Calculated properties

Crystal	Space group	Method	Result
CsCeP4O12	No. 4	r2SCAN+U	mean atoms-in-molecules (AIM) charge on Cs 0.93 e; mean atoms-in-molecules (AIM) charge on Ce 2.38 e; mean atoms-in-molecules (AIM) charge on P 3.87 e; mean atoms-in-molecules (AIM) charge on O -1.57 e
CuZn(110) on Ta2C(01−11) (anti-CdI2 structure)	-	r2SCAN+rVV10	interfacial cleavage energy 3.07 J/m2; interfacial work of adhesion (bounded above by 2γ of the metal) 3.07 J/m2; contact angle θ 25.9 °; equilibrium interface separation deq 2.13 Å
CsEr2Ag3Te5	Cmcm	r2SCAN+rVV10	modulus of rigidity 19.8 GPa; Young's modulus 50.9 GPa; Poisson's ratio ν 0.29; theoretical density 7.06 g/cm³; inverse volume compressibility 39.3 GPa; A^U 0.29
hexagonal VP(10-10)/monoclinic CuAl(001) stack	-	r2SCAN+rVV10	work of separation (WoS) 2.33 J/m2; shortest interatomic distance across the interface 2.34 Å; contact potential Vc 0.49 eV
V2Ni3	No. 63	MEAM (force field)	K0 205 GPa
Y3Sc3IrSi2	No. 189	DFT-r2SCAN	closest Sc–Ir contact distance 2.77 Å; closest Sc–Si contact distance 2.90 Å; closest Y–Ir contact distance 3.08 Å
Ti3TaMn4	No. 12	DFT-HSE06	DOS near EF (about ±0.4 eV) 0.917 states/eV per atom
CaSO4	No. 180	DFT-r2SCAN	LTC in the direction of easiest heat flow at 300 K from the phonon Boltzmann equation at the r2SCAN level 3.54 W/(m·K)